Simulation summary

Compound & Space group & System & measured & Theory & Remark & Result \\
\hline
AlGa$_{2}$Fe & Cmcm & - & - & r2SCAN & - & crystal density 6.40 g/cm3; atomization energy per atom 3.54 eV atom⁻¹; DOS at E$_{F}$ 0.26 per eV per atom \\
AuAgPd$_{6}$ & C2/m & - & - & r2SCAN & - & zz component of the Ag electric-field-gradient tensor in its principal axis system 0.60 ×10²¹ V/m²; η of the EFG at Ag 0.63 \\
SnNiZr$_{10}$Sb$_{4}$ & I422 & - & - & r2SCAN & metallic, and in good metals electrons carry most of the heat & ratio of bulk to shear moduli (K/G) 2.08; v$_{l}$ 5.07 km/s; transverse sound velocity 2.74 km/s; mean sound velocity v$_{m}$ 3.06 km/s; Debye characteristic temperature 327 K; κ$_{min}$ 0.76 W/m·K \\
a-Hf$_{0.1667}$Si$_{0.1667}$O$_{0.6667}$ & - & B$_\text{Si}$ & - & HSE06 & this method missed its lab check; a learned potential made the glass & site-to-site standard deviation of the vertical transition level (0 → -1) relative to the valence band maximum 0.47 eV \\
2H-MoS$_{2}$ & - & N$_\text{i}$, at the defect's most favorable μ limit & - & r2SCAN+rVV10 with HSE06 band edges & - & formation energy ΔE$_{f}$ with the Fermi level at the center of the bandgap 3.43 eV \\
HfRbF$_{5}$ & Cmce & Ta$_\text{Hf}$ & - & r2SCAN with HSE06 band edges & - & PL band width W(300 K) for hole capture by the 0 state 0.82 eV \\
Cr4Al23 & P63/mmc & - & - & PBEsol & - & compression modulus 107 GPa \\
CaSiN2 & I-42d & - & - & r2SCAN & - & longitudinal e$_{max}$ 1.43 C/m²; highest longitudinal piezoelectric charge constant d 11.4 pC/N; max. shear d coefficient 51.0 pC/N; hydrostatic d coefficient magnitude 0.0 pC/N; maximum longitudinal piezoelectric voltage coefficient g$_{33}$* 73.2 mV m/N; largest electromechanical coupling k_t² 5.4 % \\
VZn$_{2}$N$_{3}$ & Cmc2$_{1}$ & Mo$_\text{V}$, host decomposition products as atomic reservoirs & - & r2SCAN with HSE06 band edges & further charges may be stable & defect formation energy at the valence band maximum (q = +1) -1.40 eV \\
cubic diamond (C) & - & (110) in-plane biaxial strain of -1.5% & unstrained C (diamond, Fd-3m): static permittivity = 5.7 (CVD) & r2SCAN & - & static dielectric constant κ 5.7 \\
C$_{9}$H$_{10}$N$_{4}$O$_{2}$ & P-1 & - & - & r2SCAN+rVV10 & - & E above hull 335 meV per atom; atomization energy per atom 4.77 eV atom⁻¹; crystal density 1.49 g/cm3 \\
monolayer WS2 on Co(10-10) & - & - & - & r2SCAN+rVV10 & - & unrelaxed work of adhesion 1.11 J/m2; interlayer distance 2.09 angstrom; contact work function 4.84 eV; vacuum level shift on adding the 2D layer -0.312 eV \\
Zn$_{2}$Ir$_{2}$CoFeTa$_{2}$ & P-4m2 & - & - & r2SCAN & - & enthalpy of formation -0.39 eV atom⁻¹ \\
NbThN$_{3}$ & Cmcm & - & - & r2SCAN shifted to the HSE06 gap & - & computed onset–gap separation (E$_{onset}$ − E$_{gap}$) 0.55 eV; photon energy hν at the 10 per micron onset of direct absorption 3.17 eV; optical absorption coefficient for vertical transitions at a wavelength of 589 nm 0.086 per μm; maximum theoretical PV efficiency for a 0.5-micrometer-thick absorber (direct absorption only) 11.0 % \\
Al$_{2}$BeSiN$_{4}$ & I-42m & temperature: 600 K & - & r2SCAN & - & frequency below which phonons contribute 50% of κ$_{L}$ 200 cm-1; frequency below which phonons contribute 90% of κ$_{L}$ 393 cm-1 \\
Sc3Cu2Ga2 & Immm & - & - & r2SCAN & - & width of the energy range where the principal components of Re ε differ in sign 0.00 eV; mean imaginary part of the interband dielectric function from 800 to 2500 nm 34 \\
C$_{20}$H$_{20}$CoN$_{2}$O$_{8}$ & P-1 & - & - & r2SCAN+rVV10 & - & 2p-projected electron count per C site in the occupied bands 2.6; C 2p-band center vs. VBM (occupied states) -6.04 eV; 2p-projected electron count per O site in the occupied bands 4.7; O 2p-band center vs. VBM (occupied states) -4.83 eV \\
Cu$_{2}$Cs$_{2}$Sb$_{2}$Se$_{5}$ & P-1 & - & - & r2SCAN+rVV10 shifted to the HSE06 gap & - & long-wavelength refractive index 2.65; electronic contribution to the dielectric constant 7.00; n at 589 nm 3.16; optical birefringence (λ → ∞) 0.362; birefringence at 589 nm 0.902; photon energy hν at the 1 per micron onset of direct absorption 1.98 eV \\
α-Hf$_{2}$O$_{9}$P$_{2}$ & C2/m & temperature: 600 K & - & r2SCAN & - & frequency below which phonons contribute 50% of κ$_{L}$ 63 cm-1; frequency below which phonons contribute 90% of κ$_{L}$ 174 cm-1 \\
Nb$_{4}$TaSe$_{2}$S$_{2}$ & C2/m & P$_\text{S}$, site fraction 1/6 & - & SOGGA & - & density of states within about 0.4 eV of the Fermi energy 0.492 states/eV per atom \\
a-SiO$_{2}$-Ta$_{2}$O$_{5}$-Al$_{2}$O$_{3}$-TiO$_{2}$ (20.1 mol% Ta$_{2}$O$_{5}$, 18.8 mol% Al$_{2}$O$_{3}$ and 11.1 mol% TiO$_{2}$, balance SiO$_{2}$) & - & - & - & a learned potential & - & density (d) 3.918 g/cm3; number density of atoms 67.128 atoms/nm³; average cation coordination number 4.469 \\
IrRuFeW & Pmmm & - & - & r2SCAN & - & N_5d(E$_{F}$) of W in states/(eV·W atom) 0.51; N_3d(E$_{F}$) of Fe in states/(eV·Fe atom) 0.57; N_4d(E$_{F}$) of Ru in states/(eV·Ru atom) 0.62; N_5d(E$_{F}$) of Ir in states/(eV·Ir atom) 0.51 \\
AgMoO2(PO4) & P21/c & Nb on Mo's site, site 4e at 0.38 0.6 0.13 & - & r2SCAN with HSE06 band edges & - & zero-phonon line for electron capture in charge state 0 2.15 eV; relaxation energy for electron capture in charge state 0 0.83 eV; average phonon energy for electron capture in charge state 0 62 meV; classical barrier for electron capture by multiphonon emission at a center of charge 0 0.52 eV; photoluminescence peak energy for radiative recombination of a conduction-band electron with the defect in charge state 0 1.32 eV; emission bandwidth at 300 K for electron capture by a center of charge 0 0.59 eV \\
a-ZrO$_{2}$/Os$_{3}$Ta interface & - & - & - & r2SCAN & a learned potential made the glass; this method failed a lab check: effective work function on HfO₂ & effective gate work function φ$_{m}$,eff 4.27 eV \\
Ta$_{4}$CuS$_{8}$ & P-1 & - & - & r2SCAN+rVV10 & - & g(E$_{F}$) 0.41 per eV per atom \\
Ag$_{2}$Sb & Fm-3m & - & - & SevenNet-l3i5 (machine-learned potential) & - & shear modulus (VRH average) 3.94 GPa; aggregate Young's modulus Y (VRH) 11.59 GPa; C$_{11}$ 66.11 GPa; C$_{12}$ 62.48 GPa; C$_{44}$ 6.59 GPa; ν (Hill average) 0.470 \\
ordered Mg$_{0.5}$Zn$_{0.5}$Se$_{0.5}$Te$_{0.5}$ & R3m & - & - & AM05 & - & mean atomic volume 28.2 Å^3/atom \\
Zn$_{4}$Ba & I4/mmm & - & - & r2SCAN & - & ε$_{1}$ at 633 nm -8.8; imaginary dielectric function ε$_{2}$(633 nm) 19 \\
Cd$_{2}$MgO$_{3}$ & Cc & conduction electrons & - & HSE06 + SOC & - & Seebeck coefficient at 900 K and a carrier concentration of 1e+18 cm⁻³ -469 uV/K; Seebeck coefficient at 900 K and a carrier concentration of 1e+19 cm⁻³ -275 uV/K; Seebeck coefficient at 900 K and a carrier concentration of 1e+20 cm⁻³ -109 uV/K \\
ordered Sn$_{0.8}$Si$_{0.2}$ & P-3 & - & - & r2SCAN & - & crystal density 5.24 g/cm3; energy above the convex hull of competing phases 86 meV per atom; atomization energy per atom 3.46 eV atom⁻¹; DOS at E$_{F}$ 0.12 per eV per atom \\
h-BN & P6$_{3}$/mmc & Ru$_\text{B}$, at the defect's most favorable μ limit & - & r2SCAN+rVV10 with HSE06 band edges & - & formation energy ΔE$_{f}$ with the Fermi level at the center of the bandgap 5.96 eV \\
CaPu2Se4 & I-42d & - & - & r2SCAN shifted to the HSE06 gap & - & ordinary index n$_{o}$ at 589 nm (E ⊥ c) 3.23; refractive index at 589 nm for light polarized along c 3.26 \\